First-principles data

| Crystal | Space group | Theory | Remark | Result |
|---|---|---|---|---|
| ZrSnO₄ | P2/c | PBE0 | - | magnetic moment 0.00 μB/formula unit |
| LaBr₂F | P6₃/mmc | r²SCAN+D3 | - | magnetic moment 0.00 μB/formula unit |
| Mn₄Fe₃Pd | Fmmm | r2SCAN | another spin order may be lower | net moment m per formula unit 21.14 Bohr magnetons |
| NaBH₄ | P4₂/nmc | r2SCAN | - | total magnetic moment 0.00 μB/formula unit |
| SrAg₅ | P6/mmm | r2SCAN | - | total moment μ_tot 0.00 μB per formula unit |
| ThNbB4 | Cmmm | r2SCAN | - | total magnetic moment 0.00 μB/formula unit |
| La₂FeO₄ | I4/mmm | LDA | other calculations of this phase find no net moment | magnetic moment per formula unit 2.68 μB |
| Tl₂AgTaS₄ | C2/c | r²SCAN+rVV10 | - | total moment μ_tot 0.00 μB per formula unit |